{"compound": "Ba5P5I3", "space_group": "C2/m", "method": "r²SCAN+rVV10", "electrons per atom (filled shells, Ba 5p)": 6.0, "band centre from the Fermi level (filled shells, Ba 5p) [eV]": -13.79, "electrons per atom (filled shells, P 3p)": 4.2, "electrons per atom (filled shells, I 5p)": 5.7, "band centre from the Fermi level (filled shells, I 5p) [eV]": -3.61}
{"compound": "Cu4Gd4Rb2S9", "space_group": "C2/m", "method": "r2SCAN meta-GGA", "mean on site force constant (Rb) [N/m]": 40, "mean on site force constant (Gd) [N/m]": 135, "mean on site force constant (Cu) [N/m]": 48, "mean on site force constant (S) [N/m]": 111}
{"compound": "Sn4SbSeS2", "space_group": "P2/m", "system": "119Sn Mössbauer spectroscopy", "method": "r²SCAN+rVV10", "mean isomer shift against CaSnO3 or SnO2 [mm/s]": 3.34}
{"compound": "O3-NiO2(0001) surface", "system": "top layer O, then Ni, from the bulk band edges", "method": "HSE06 hybrid DFT", "surface ionization energy [eV]": 9.46}
{"compound": "AuGaSe2", "space_group": "Ibam", "system": "temperature: 600, bands: hse06, carriers: holes, doping: 19", "method": "r²SCAN's bands fitted to HSE06's (with spin-orbit coupling)", "band gap of the bands used, in HSE06 with spin-orbit coupling [eV]": 0.96}
{"compound": "Sc2BaTe4", "space_group": "Pnma", "system": "Sc-site Zr (ZrSc), direct coordinates 0.08 0.25 0.9, Wyckoff symbol 4c", "method": "DD-RSH-CAM", "transition level above valence band (+1/0) [eV]": 0.92, "transition level below conduction band (+1/0) [eV]": 0.24}
{"compound": "YLiS2", "space_group": "R-3m", "method": "r2SCAN meta-GGA", "mean longitudinal polar phonon [meV]": 44}
{"compound": "C10H10Fe", "space_group": "P21/c", "system": "at 4 GPa", "method": "GW (G0W0 from HSE06)", "calculated band gap [eV]": 5.35}
{"compound": "Sc(0001)/monolayer BiOCl junction", "method": "r²SCAN+rVV10 with HSE06 band edges", "remark": "the sheet didn't stay whole; this method failed a lab check: a barrier's change between two contacts, against spectra", "hole barrier [eV]": 3.35}
{"compound": "Ga3PdSr2", "space_group": "P-6m2", "method": "PET-OMat-S (machine-learned potential)", "elastic constant C44 [GPa]": 22.23, "Poisson's ratio (Hill average)": 0.291, "longitudinal speed of sound in a polycrystal [km/s]": 3.512, "transverse speed of sound in a polycrystal [km/s]": 1.908, "elastic Debye temperature [K]": 214.6}
{"compound": "Th2CeN4", "space_group": "Pbam", "method": "r2SCAN meta-GGA", "hole mass (along c) [m_e]": 1.2, "hole mass (along a) [m_e]": 1.6, "hole mass (along b) [m_e]": 2.4}
{"compound": "AgB2F8", "space_group": "C2/m", "method": "r²SCAN+rVV10 and HSE06", "strongest infrared line [cm-1]": 1048, "strongest infrared line's intensity [km/mol]": 1928, "total infrared intensity [km/mol]": 5880, "highest polar longitudinal frequency [cm-1]": 1272}
{"compound": "CF4", "space_group": "Cmc21", "method": "r²SCAN+D3(BJ)", "mean electron effective mass [electron masses]": 0.67}
{"compound": "SnZrF6", "space_group": "P2/c", "system": "H at an interstitial site (H_i)", "method": "r²SCAN+rVV10 with HSE06 band edges", "remark": "further charges may be stable", "transition level above valence band (+1/-1) [eV]": 3.19, "transition level below conduction band (+1/-1) [eV]": 1.84}
{"compound": "CuCaBaF7", "space_group": "P21/c", "method": "r2SCAN meta-GGA", "elastic constant (C44) [GPa]": 29.9, "elastic constant (C55) [GPa]": 22.8, "elastic constant (C66) [GPa]": 31.5, "elastic constant (C15) [GPa]": 7.9, "elastic constant (C25) [GPa]": -5.6, "elastic constant (C35) [GPa]": 1.5}
{"compound": "wurtzite-stannite CdCu2GeS4", "system": "holes", "method": "HSE06 + SOC", "Seebeck coefficient at 300 K (doping 1e+18 per cm³) [μV/K]": 514, "Seebeck coefficient at 300 K (doping 1e+19 per cm³) [μV/K]": 322, "Seebeck coefficient at 300 K (doping 1e+20 per cm³) [μV/K]": 161, "Seebeck coefficient at 300 K (doping 1e+21 per cm³) [μV/K]": 68}